Calculated properties

1. trigonal Cr<sub>2</sub>AgAcO<sub>8</sub> [No. 164]: r²SCAN conventional cell volume 197.6 Å³, number of atoms in the cell 12
2. Cu3Au-type PbPt<sub>3</sub>: LDA conventional cell volume 66.84 Å³, number of atoms in the cell 4
3. ZrSn3C4 [P-43m]: r²SCAN conventional cell volume 130.1 Å³, number of formula units Z 1, volume per atom 16.26 Å³
4. hexagonal Pt<sub>6</sub>MnTi [No. 194]: r²SCAN conventional cell volume 240.5 Å³, number of atoms in the cell 16
5. orthorhombic Al<sub>6</sub>PtNi<sub>3</sub>La [No. 38]: r²SCAN+rVV10 conventional cell volume 338.7 Å³, number of atoms in the cell 22
6. TiAgAl2 [P4/mmm]: LDA conventional cell volume 61.45 Å³, number of formula units Z 1
7. Hf3S3Se2Te [P3m1]: rev-vdW-DF2 conventional cell volume 219.5 Å³, number of atoms in the cell 9
8. trigonal Ga<sub>2</sub>NP [No. 156]: PBE conventional cell volume (4 atoms) 64.56 Å³
9. ZrPd2In [P4/mmm]: HSE12s conventional cell volume (Z = 1) 73.53 Å³, volume per atom 18.38 Å³
10. orthorhombic VKSe<sub>2</sub> [No. 71]: r²SCAN+rVV10 conventional cell volume 465.6 Å³, number of formula units Z 4
11. orthorhombic Fe<sub>14</sub>CrSi [No. 65]: r²SCAN conventional cell volume 375.4 Å³, number of atoms in the cell 32, volume per atom 11.73 Å³
12. triclinic Ba<sub>4</sub>Ge<sub>2</sub>SeS<sub>7</sub> [No. 1]: PBEsol conventional cell volume (14 atoms) 378.8 Å³
13. NiCu3Ga4Al4 [I-42m]: r²SCAN conventional cell volume 369.4 Å³, number of atoms in the cell 24, volume per atom 15.39 Å³
14. rhombohedral TaScSr<sub>2</sub>O<sub>6</sub> [No. 148]: SevenNet-l3i5 (machine-learned potential) conventional cell volume (hexagonal axes) 404.5 Å³, number of atoms in the cell 30
15. tetragonal SbBr<sub>2</sub> [No. 125]: r²SCAN+D4 conventional cell volume (Z = 4) 385.9 Å³
16. trigonal ZnAg<sub>2</sub>Rb<sub>3</sub>F<sub>9</sub> [No. 164]: r²SCAN conventional cell volume (Z = 1) 233.8 Å³